Computed values

When NaNO in P21/c is calculated with r²SCAN, the dimensionless Fröhlich coupling strength for electrons is 13.8, the Fröhlich polaron coupling constant for holes is 11.8 and the ⟨ħω_LO⟩ is 41 meV.

We ran r²SCAN on monoclinic B2 Be1 Ca1 O5 in No. 14 and found that its dimensionless Fröhlich coupling strength for electrons is 3.33, its polaron binding energy for electrons is 249 meV, its electron polaron effective mass is 1.9 m₀ and its ⟨ħω_LO⟩ is 71 meV.